Computed values

| formula | space group | case | theory | tin heat of solution [eV] | enthalpy of dissolution per Sn atom at saturation [eV] | lattice volume change per dissolved tin atom [Å^3] |
|---|---|---|---|---|---|---|
| tetragonal Hf4ZrN5 | I4/m, tetragonal | dilute limit of Sn doping | r2SCAN | 4.43 | 4.43 | 3.1 |